Calculated properties

Co6ErGe6 (space group P6/mmm)
functional: r2SCAN
electrons per atom (filled shells, Ge 4p): 2.9
band centre from the Fermi level (filled shells, Ge 4p): -4.21 eV

BiFeLa3 (space group P63/mmc)
functional: r2SCAN+rVV10
electrons per atom (filled shells, Bi 6s): 1.6
band centre from the Fermi level (filled shells, Bi 6s): -10.86 eV
electrons per atom (filled shells, Bi 6p): 3.6
band centre from the Fermi level (filled shells, Bi 6p): -2.52 eV

Y2Fe3Sn5 (space group C2/m)
functional: r2SCAN
electrons per atom (filled shells, Sn 5p): 2.9
band centre from the Fermi level (filled shells, Sn 5p): -3.36 eV

TlUWO6 (space group Imma)
functional: r2SCAN+U
electrons per atom (filled shells, Tl 6s): 1.9
band centre from the valence band top (filled shells, Tl 6s): -4.23 eV
electrons per atom (filled shells, Tl 6p): 0.3
band centre from the valence band top (filled shells, Tl 6p): -3.36 eV
electrons per atom (filled shells, U 6d): 1.6
band centre from the valence band top (filled shells, U 6d): -4.06 eV

LaCeO2I2 (space group P4mm)
functional: r2SCAN+rVV10
electrons per atom (filled shells, Ce 4f): 1.2
band centre from the valence band top (filled shells, Ce 4f): -0.48 eV
electrons per atom (filled shells, O 2p): 4.7
band centre from the valence band top (filled shells, O 2p): -4.68 eV
electrons per atom (filled shells, I 5p): 5.3
band centre from the valence band top (filled shells, I 5p): -3.55 eV

Ga3InNi4Y2 (space group P-4m2)
functional: r2SCAN
electrons per atom (filled shells, In 5p): 2.3
band centre from the Fermi level (filled shells, In 5p): -3.40 eV
electrons per atom (filled shells, Ga 4s): 1.2
band centre from the Fermi level (filled shells, Ga 4s): -6.85 eV
electrons per atom (filled shells, Ga 4p): 2.5
band centre from the Fermi level (filled shells, Ga 4p): -2.87 eV

RaB2C2 (space group I4/mcm)
functional: r2SCAN
electrons per atom (filled shells, B 2p): 2.4
electrons per atom (filled shells, C 2p): 3.6
band centre from the valence band top (filled shells, C 2p): -3.27 eV

Rh4Sc3As4 (space group Immm)
functional: r2SCAN
electrons per atom (filled shells, As 4p): 3.7
band centre from the Fermi level (filled shells, As 4p): -4.55 eV

C3BiH9 (space group P-1)
functional: r2SCAN+rVV10
electrons per atom (filled shells, H 1s): 0.7
band centre from the valence band top (filled shells, H 1s): -5.65 eV

SnCrLaCaO6 (space group Pc)
functional: r2SCAN+U
electrons per atom (filled shells, La 5d): 1.2
band centre from the valence band top (filled shells, La 5d): -3.43 eV
electrons per atom (filled shells, La 4f): 0.2
band centre from the valence band top (filled shells, La 4f): -2.52 eV
electrons per atom (filled shells, Cr 3d): 4.1
band centre from the valence band top (filled shells, Cr 3d): -2.22 eV

Ti2K3Br9 (space group P21)
functional: r2SCAN+U+rVV10
electrons per atom (filled shells, K 3p): 6.0
band centre from the valence band top (filled shells, K 3p): -13.21 eV
electrons per atom (filled shells, Ti 3d): 2.5
band centre from the valence band top (filled shells, Ti 3d): -2.21 eV
electrons per atom (filled shells, Br 4p): 5.5
band centre from the valence band top (filled shells, Br 4p): -2.52 eV

SnGe (space group F-43m)
functional: r2SCAN
electrons per atom (filled shells, Sn 5s): 1.3
band centre from the Fermi level (filled shells, Sn 5s): -7.99 eV
electrons per atom (filled shells, Sn 5p): 2.4
band centre from the Fermi level (filled shells, Sn 5p): -3.55 eV
electrons per atom (filled shells, Ge 4s): 1.4
band centre from the Fermi level (filled shells, Ge 4s): -9.03 eV